DFT results

- C$_{16}$H$_{16}$I$_{2}$O$_{14}$Zn$_{2}$ [C2]: r²SCAN+rVV10 band gap pressure coefficient -101 meV/GPa, calculated ∂E$_{g}$/∂(ln V) 1.76 eV, calculated volume deformation potential of the minimum direct band gap 1.54 eV, bulk modulus B 17.4 GPa
- hexagonal Ge$_{2}$Sb$_{2}$Te$_{5}$: r²SCAN+rVV10 band gap pressure coefficient -167 meV/GPa, calculated ∂E$_{g}$/∂(ln V) 5.86 eV, calculated volume deformation potential of the minimum direct band gap 7.07 eV, bulk modulus B 35.1 GPa [observed: bulk modulus = 44 GPa (trigonal, 298 K, Birch-Murnaghan fit, K' fixed at 4, high-pressure X-ray diffraction)]
- AlPdAg$_{2}$F$_{6}$ [P$\bar{1}$]: r2SCAN band gap pressure coefficient 7.6 meV/GPa, calculated ∂E$_{g}$/∂(ln V) -0.52 eV, calculated volume deformation potential of the minimum direct band gap -0.84 eV, logarithmic derivative of the magnetic moment with respect to volume 0.05, bulk modulus B 68.3 GPa
- MgAg$_{2}$F$_{4}$ [Cmmm]: r2SCAN band gap pressure coefficient -28.2 meV/GPa, calculated ∂E$_{g}$/∂(ln V) 1.63 eV, calculated volume deformation potential of the minimum direct band gap 1.61 eV, bulk modulus B 57.7 GPa
- LiO2 [Pbca]: r2SCAN band gap pressure coefficient -2.8 meV/GPa, calculated ∂E$_{g}$/∂(ln V) 0.16 eV, calculated volume deformation potential of the minimum direct band gap 0.16 eV, bulk modulus B 57.0 GPa
- HoScO3 [Pnma]: r2SCAN (remark: 4f levels left out) band gap pressure coefficient 8.7 meV/GPa, calculated ∂E$_{g}$/∂(ln V) -1.56 eV, calculated volume deformation potential of the minimum direct band gap -1.56 eV, bulk modulus B 179 GPa
- KCrF3 [I4/mcm]: r²SCAN+U band gap pressure coefficient -62.6 meV/GPa, calculated ∂E$_{g}$/∂(ln V) 3.60 eV, calculated volume deformation potential of the minimum direct band gap 3.44 eV, logarithmic derivative of the magnetic moment with respect to volume 0.05, bulk modulus B 57.4 GPa
- Ba$_{3}$GeO$_{5}$ [P$\bar{4}$3m]: r2SCAN band gap pressure coefficient 18.7 meV/GPa, calculated ∂E$_{g}$/∂(ln V) -1.44 eV, calculated volume deformation potential of the minimum direct band gap -1.44 eV, bulk modulus B 77.2 GPa
- VSi2O6 [Pbca]: r²SCAN+U band gap pressure coefficient 6.0 meV/GPa, calculated ∂E$_{g}$/∂(ln V) -0.78 eV, calculated volume deformation potential of the minimum direct band gap -0.82 eV, logarithmic derivative of the magnetic moment with respect to volume -0.15, bulk modulus B 130 GPa
- Y2TiVO6 [P21/c]: r²SCAN+U band gap pressure coefficient -14.3 meV/GPa, calculated ∂E$_{g}$/∂(ln V) 2.66 eV, calculated volume deformation potential of the minimum direct band gap 2.70 eV, logarithmic derivative of the magnetic moment with respect to volume 0.26, bulk modulus B 185 GPa
- TaRbFr$_{2}$Te$_{4}$ [I$\bar{4}$2m]: r²SCAN+rVV10 band gap pressure coefficient -53.1 meV/GPa, calculated ∂E$_{g}$/∂(ln V) 0.67 eV, calculated volume deformation potential of the minimum direct band gap 0.67 eV, bulk modulus B 12.6 GPa
- RuInZn$_{2}$O$_{6}$ [C2/c]: r2SCAN band gap pressure coefficient -4.1 meV/GPa, calculated ∂E$_{g}$/∂(ln V) 0.64 eV, calculated volume deformation potential of the minimum direct band gap 0.87 eV, logarithmic derivative of the magnetic moment with respect to volume 0.19, bulk modulus B 154 GPa